Na6WP4 (space group P63mc), n-type carriers by r2SCAN + spin-orbit coupling (remark: The undoped crystal's own electrons and holes change the coefficient by 10 μV/K or more up to 10¹⁸ per cm³ at 900 K, and the second set's often at heavier doping and lower temperature too. Those values hang on the gap, and on giving electrons and holes the same relaxation time. r2SCAN usually makes a gap too narrow. HSE06 gives these bands a gap of 1.80 eV) → Seebeck coefficient (1e+18 cm⁻³ doping, 900 K) -732 uV/K, Seebeck coefficient (1e+19 cm⁻³ doping, 900 K) -562 uV/K, Seebeck coefficient (1e+20 cm⁻³ doping, 900 K) -364 uV/K, Seebeck coefficient (1e+21 cm⁻³ doping, 900 K) -170 uV/K
iridium disulphide (IrS2) (space group Pnma), p-type carriers by HSE06 + spin-orbit coupling → Seebeck coefficient (1e+18 cm⁻³ doping, 900 K) 544 uV/K, Seebeck coefficient (1e+19 cm⁻³ doping, 900 K) 546 uV/K, Seebeck coefficient (1e+20 cm⁻³ doping, 900 K) 351 uV/K, Seebeck coefficient (1e+21 cm⁻³ doping, 900 K) 156 uV/K
magnesium hafnate (MgHfO3) (space group R-3), n-type carriers by r2SCAN + spin-orbit coupling → Seebeck coefficient (1e+18 cm⁻³ doping, 900 K) -845 uV/K, Seebeck coefficient (1e+19 cm⁻³ doping, 900 K) -647 uV/K, Seebeck coefficient (1e+20 cm⁻³ doping, 900 K) -448 uV/K, Seebeck coefficient (1e+21 cm⁻³ doping, 900 K) -248 uV/K
dipotassium tetrafluorozincate (K2ZnF4) (space group I4/mmm), n-type carriers by HSE06 + spin-orbit coupling → Seebeck coefficient (1e+18 cm⁻³ doping, 900 K) -552 uV/K, Seebeck coefficient (1e+19 cm⁻³ doping, 900 K) -355 uV/K, Seebeck coefficient (1e+20 cm⁻³ doping, 900 K) -170 uV/K
ordered Mg0.5Cd0.5Te (space group P3m1), p-type carriers by HSE06 + spin-orbit coupling → Seebeck coefficient (1e+18 cm⁻³ doping, 900 K) 678 uV/K, Seebeck coefficient (1e+19 cm⁻³ doping, 900 K) 480 uV/K, Seebeck coefficient (1e+20 cm⁻³ doping, 900 K) 284 uV/K, Seebeck coefficient (1e+21 cm⁻³ doping, 900 K) 108 uV/K
CaTiWO6 (space group P-31c), p-type carriers by HSE06 + spin-orbit coupling → Seebeck coefficient (1e+18 cm⁻³ doping, 900 K) 857 uV/K, Seebeck coefficient (1e+19 cm⁻³ doping, 900 K) 659 uV/K, Seebeck coefficient (1e+20 cm⁻³ doping, 900 K) 460 uV/K, Seebeck coefficient (1e+21 cm⁻³ doping, 900 K) 264 uV/K
lanthanum heptatantalate (LaTa7O19) (space group P-6c2), p-type carriers by r2SCAN + spin-orbit coupling (remark: The holes are so heavy that they may hop rather than move in bands, which the calculation assumes) → Seebeck coefficient (1e+18 cm⁻³ doping, 900 K) 873 uV/K, Seebeck coefficient (1e+19 cm⁻³ doping, 900 K) 674 uV/K, Seebeck coefficient (1e+20 cm⁻³ doping, 900 K) 476 uV/K, Seebeck coefficient (1e+21 cm⁻³ doping, 900 K) 283 uV/K
tellurium(IV) oxide (TeO2) (space group Pmc21), n-type carriers by HSE06 + spin-orbit coupling → Seebeck coefficient (1e+18 cm⁻³ doping, 900 K) -750 uV/K, Seebeck coefficient (1e+19 cm⁻³ doping, 900 K) -552 uV/K, Seebeck coefficient (1e+20 cm⁻³ doping, 900 K) -355 uV/K, Seebeck coefficient (1e+21 cm⁻³ doping, 900 K) -170 uV/K
Tl2SnF6 (space group P-3m1), electrons by HSE06 + spin-orbit coupling → Seebeck coefficient (1e+18 cm⁻³ doping, 900 K) -632 uV/K, Seebeck coefficient (1e+19 cm⁻³ doping, 900 K) -435 uV/K, Seebeck coefficient (1e+20 cm⁻³ doping, 900 K) -243 uV/K, Seebeck coefficient (1e+21 cm⁻³ doping, 900 K) -95 uV/K
BaAgP (space group P63/mmc), p-type carriers by HSE06 + spin-orbit coupling → Seebeck coefficient (1e+18 cm⁻³ doping, 900 K) 367 uV/K, Seebeck coefficient (1e+19 cm⁻³ doping, 900 K) 335 uV/K, Seebeck coefficient (1e+20 cm⁻³ doping, 900 K) 158 uV/K
NdAgPb (space group P63mc), p-type carriers by HSE06 → Seebeck coefficient (1e+18 cm⁻³ doping, 900 K) -29 uV/K, Seebeck coefficient (1e+19 cm⁻³ doping, 900 K) -28 uV/K, Seebeck coefficient (1e+20 cm⁻³ doping, 900 K) -24 uV/K, Seebeck coefficient (1e+21 cm⁻³ doping, 900 K) 28 uV/K
Ag3SnP7 (space group P21/m), p-type carriers by HSE06 + spin-orbit coupling → Seebeck coefficient (1e+18 cm⁻³ doping, 900 K) 625 uV/K, Seebeck coefficient (1e+19 cm⁻³ doping, 900 K) 478 uV/K, Seebeck coefficient (1e+20 cm⁻³ doping, 900 K) 285 uV/K, Seebeck coefficient (1e+21 cm⁻³ doping, 900 K) 117 uV/K
KAuSe (space group Cmcm), electrons by HSE06 + spin-orbit coupling → Seebeck coefficient (1e+18 cm⁻³ doping, 900 K) -601 uV/K, Seebeck coefficient (1e+19 cm⁻³ doping, 900 K) -404 uV/K, Seebeck coefficient (1e+20 cm⁻³ doping, 900 K) -218 uV/K, Seebeck coefficient (1e+21 cm⁻³ doping, 900 K) -108 uV/K
cubic lead(II) zirconate (space group Pm-3m), p-type carriers by r2SCAN + spin-orbit coupling → Seebeck coefficient (1e+18 cm⁻³ doping, 900 K) 860 uV/K, Seebeck coefficient (1e+19 cm⁻³ doping, 900 K) 662 uV/K, Seebeck coefficient (1e+20 cm⁻³ doping, 900 K) 463 uV/K, Seebeck coefficient (1e+21 cm⁻³ doping, 900 K) 265 uV/K
ordered Hf0.75Zr0.25O2 (space group I-42m), p-type carriers by r2SCAN + spin-orbit coupling → Seebeck coefficient (1e+18 cm⁻³ doping, 900 K) 906 uV/K, Seebeck coefficient (1e+19 cm⁻³ doping, 900 K) 708 uV/K, Seebeck coefficient (1e+20 cm⁻³ doping, 900 K) 510 uV/K, Seebeck coefficient (1e+21 cm⁻³ doping, 900 K) 312 uV/K
anti-K2NiF4-type Ca4As2O, n-type carriers by r2SCAN + spin-orbit coupling → Seebeck coefficient (1e+18 cm⁻³ doping, 900 K) -519 uV/K, Seebeck coefficient (1e+19 cm⁻³ doping, 900 K) -323 uV/K, Seebeck coefficient (1e+20 cm⁻³ doping, 900 K) -149 uV/K
ordered Hf0.75Ti0.25O2 (space group I-42m), n-type carriers by r2SCAN + spin-orbit coupling → Seebeck coefficient (1e+18 cm⁻³ doping, 900 K) -803 uV/K, Seebeck coefficient (1e+19 cm⁻³ doping, 900 K) -604 uV/K, Seebeck coefficient (1e+20 cm⁻³ doping, 900 K) -406 uV/K, Seebeck coefficient (1e+21 cm⁻³ doping, 900 K) -210 uV/K
La2TeS2 (space group P-3m1), p-type carriers by HSE06 + spin-orbit coupling → Seebeck coefficient (1e+18 cm⁻³ doping, 900 K) 699 uV/K, Seebeck coefficient (1e+19 cm⁻³ doping, 900 K) 501 uV/K, Seebeck coefficient (1e+20 cm⁻³ doping, 900 K) 310 uV/K, Seebeck coefficient (1e+21 cm⁻³ doping, 900 K) 143 uV/K
ordered Hf0.5Ti0.5O2 (space group I41md), n-type carriers by HSE06 + spin-orbit coupling → Seebeck coefficient (1e+18 cm⁻³ doping, 900 K) -868 uV/K, Seebeck coefficient (1e+19 cm⁻³ doping, 900 K) -670 uV/K, Seebeck coefficient (1e+20 cm⁻³ doping, 900 K) -471 uV/K, Seebeck coefficient (1e+21 cm⁻³ doping, 900 K) -273 uV/K
CsCl-type IrGa (space group Pm-3m), holes by r2SCAN + spin-orbit coupling (remark: The undoped crystal's own electrons and holes change the coefficient by 10 μV/K or more up to 10²¹ per cm³ at 300 K, up to 10²¹ at 600 K and up to 10²¹ at 900 K, and the second set's often at heavier doping and lower temperature too. Those values, of which some even have their sign reversed, hang on the overlap, and on giving electrons and holes the same relaxation time) → Seebeck coefficient (1e+18 cm⁻³ doping, 900 K) -7 uV/K, Seebeck coefficient (1e+19 cm⁻³ doping, 900 K) -7 uV/K, Seebeck coefficient (1e+20 cm⁻³ doping, 900 K) -7 uV/K, Seebeck coefficient (1e+21 cm⁻³ doping, 900 K) -5 uV/K
trisilver phosphate (Ag3PO4) (space group I-42m), p-type carriers by HSE06 + spin-orbit coupling → Seebeck coefficient (1e+18 cm⁻³ doping, 900 K) 793 uV/K, Seebeck coefficient (1e+19 cm⁻³ doping, 900 K) 595 uV/K, Seebeck coefficient (1e+20 cm⁻³ doping, 900 K) 397 uV/K, Seebeck coefficient (1e+21 cm⁻³ doping, 900 K) 203 uV/K
Ca5Si2N6 (space group C2/m), p-type carriers by HSE06 + spin-orbit coupling → Seebeck coefficient (1e+18 cm⁻³ doping, 900 K) 749 uV/K, Seebeck coefficient (1e+19 cm⁻³ doping, 900 K) 551 uV/K, Seebeck coefficient (1e+20 cm⁻³ doping, 900 K) 353 uV/K, Seebeck coefficient (1e+21 cm⁻³ doping, 900 K) 160 uV/K
Ca3PbH2 (space group Cmcm), p-type carriers by r2SCAN + spin-orbit coupling (remark: The undoped crystal's own electrons and holes change the coefficient by 10 μV/K or more up to 10¹⁸ per cm³ at 300 K, up to 10¹⁹ at 600 K and up to 10²⁰ at 900 K, and the second set's often at heavier doping and lower temperature too. Those values, of which some even have their sign reversed, hang on the gap, and on giving electrons and holes the same relaxation time. r2SCAN usually makes a gap too narrow. HSE06 gives these bands a gap of 0.26 eV) → Seebeck coefficient (1e+18 cm⁻³ doping, 900 K) -100 uV/K, Seebeck coefficient (1e+19 cm⁻³ doping, 900 K) -69 uV/K, Seebeck coefficient (1e+20 cm⁻³ doping, 900 K) 145 uV/K, Seebeck coefficient (1e+21 cm⁻³ doping, 900 K) 115 uV/K
cubic perovskite CsCaBr3 (space group Pm-3m), electrons by r2SCAN + spin-orbit coupling → Seebeck coefficient (1e+18 cm⁻³ doping, 900 K) -730 uV/K, Seebeck coefficient (1e+19 cm⁻³ doping, 900 K) -532 uV/K, Seebeck coefficient (1e+20 cm⁻³ doping, 900 K) -336 uV/K, Seebeck coefficient (1e+21 cm⁻³ doping, 900 K) -153 uV/K
Ca2Si5N8 (space group Cc), n-type carriers by r2SCAN + spin-orbit coupling → Seebeck coefficient (1e+18 cm⁻³ doping, 900 K) -568 uV/K, Seebeck coefficient (1e+19 cm⁻³ doping, 900 K) -371 uV/K, Seebeck coefficient (1e+20 cm⁻³ doping, 900 K) -185 uV/K, Seebeck coefficient (1e+21 cm⁻³ doping, 900 K) -53 uV/K
Zn3Te2Se (space group Cc), electrons by r2SCAN + spin-orbit coupling → Seebeck coefficient (1e+18 cm⁻³ doping, 900 K) -376 uV/K, Seebeck coefficient (1e+19 cm⁻³ doping, 900 K) -193 uV/K, Seebeck coefficient (1e+20 cm⁻³ doping, 900 K) -107 uV/K
Ba2PdF6 (space group Cmce), n-type carriers by HSE06 + spin-orbit coupling (remark: The electrons are so heavy that they may hop rather than move in bands, which the calculation assumes) → Seebeck coefficient (1e+18 cm⁻³ doping, 900 K) -810 uV/K, Seebeck coefficient (1e+19 cm⁻³ doping, 900 K) -611 uV/K, Seebeck coefficient (1e+20 cm⁻³ doping, 900 K) -412 uV/K, Seebeck coefficient (1e+21 cm⁻³ doping, 900 K) -208 uV/K
YMoB4 (space group Pbam), p-type carriers by r2SCAN + spin-orbit coupling (remark: The undoped crystal's own electrons and holes change the coefficient by 10 μV/K or more up to 10¹⁸ per cm³ at 300 K, up to 10¹⁹ at 600 K and up to 10²⁰ at 900 K, and the second set's often at heavier doping and lower temperature too. Those values, of which some even have their sign reversed, hang on the gap, and on giving electrons and holes the same relaxation time. r2SCAN usually makes a gap too narrow. HSE06 gives these bands a gap of 0.54 eV) → Seebeck coefficient (1e+18 cm⁻³ doping, 900 K) -11 uV/K, Seebeck coefficient (1e+19 cm⁻³ doping, 900 K) 14 uV/K, Seebeck coefficient (1e+20 cm⁻³ doping, 900 K) 169 uV/K, Seebeck coefficient (1e+21 cm⁻³ doping, 900 K) 120 uV/K
ZnInGaTe2Se2 (space group C2), p-type carriers by HSE06 + spin-orbit coupling → Seebeck coefficient (1e+18 cm⁻³ doping, 900 K) 604 uV/K, Seebeck coefficient (1e+19 cm⁻³ doping, 900 K) 409 uV/K, Seebeck coefficient (1e+20 cm⁻³ doping, 900 K) 233 uV/K, Seebeck coefficient (1e+21 cm⁻³ doping, 900 K) 116 uV/K
Ba2CuO2Cl (space group R-3m), n-type carriers by r2SCAN + spin-orbit coupling → Seebeck coefficient (1e+18 cm⁻³ doping, 900 K) -755 uV/K, Seebeck coefficient (1e+19 cm⁻³ doping, 900 K) -557 uV/K, Seebeck coefficient (1e+20 cm⁻³ doping, 900 K) -358 uV/K, Seebeck coefficient (1e+21 cm⁻³ doping, 900 K) -163 uV/K
Mg3MoN4 (space group Pmn21), n-type carriers by r2SCAN + spin-orbit coupling → Seebeck coefficient (1e+18 cm⁻³ doping, 900 K) -829 uV/K, Seebeck coefficient (1e+19 cm⁻³ doping, 900 K) -631 uV/K, Seebeck coefficient (1e+20 cm⁻³ doping, 900 K) -432 uV/K, Seebeck coefficient (1e+21 cm⁻³ doping, 900 K) -232 uV/K
RbVO2(SeO4)·3H2O (space group P21), n-type carriers by r2SCAN + spin-orbit coupling → Seebeck coefficient (1e+18 cm⁻³ doping, 900 K) -798 uV/K, Seebeck coefficient (1e+19 cm⁻³ doping, 900 K) -599 uV/K, Seebeck coefficient (1e+20 cm⁻³ doping, 900 K) -400 uV/K, Seebeck coefficient (1e+21 cm⁻³ doping, 900 K) -196 uV/K